- Mg14SnSb in P-6m2, No. 187: r2SCAN unit-cell volume (Z = 1) 361.0 Å³, volume per atom 22.56 Å³
- Ca2ZrO4 in Pbam, No. 55: PBEsol unit cell volume (Z = 2) 182.0 Å³
- CaTiRuO6 in P-3: r2SCAN unit cell volume (18 atoms) 224.6 Å³
- TiPdSi in F-43m, No. 216: LDA unit-cell volume (Z = 4) 191.9 Å³
- CoIn in P6/mmm: revTPSS unit-cell volume (6 atoms) 101.2 Å³, volume per atom 16.86 Å³
- AlP in P42/mnm, No. 136: LDA unit cell volume 168.3 Å³, number of atoms in the cell 8
- GeWO5 in I4mm: PBE cell volume V 231.7 Å³, number of formula units Z 2
- stannite Cu2ZnGeSe4: PBE0-1/3 volume of the unit cell (Z = 2) 351.4 Å³
- L21 Ni2NbSn: r2SCANh unit cell volume 230.2 Å³, number of formula units Z 4
- FeTiWO6 in P42nm: r2SCAN+U volume of the unit cell (Z = 2) 197.3 Å³
- SrZn11 in I41/amd, No. 141: r2SCAN cell volume V 765.6 Å³, number of atoms in the cell 48, volume per atom 15.95 Å³
- TiMo2VTe8 in Pm, No. 6: LDA unit cell volume (12 atoms) 291.9 Å³, volume per atom 24.33 Å³
- CaMgSi in Pnma, No. 62: RPBE unit-cell volume 284.2 Å³, number of formula units Z 4
- Ti16C8BiAs7 in P-6m2, No. 187: r2SCAN conventional cell volume (32 atoms) 433.6 Å³, volume per atom 13.55 Å³
- CsPbClI2 in Pmmm, No. 47: PBEsol cell volume (Z = 1) 210.7 Å³
- Be6SeS5 in P31m, No. 157: HSE06+D3 unit cell volume (Z = 1) 194.7 Å³